Simulation summary

Calculations on tetragonal lead titanate (pressurized to 5 GPa) with GW (G0W0@PBEsol) yield a theoretical electronic band gap of 3.30 eV.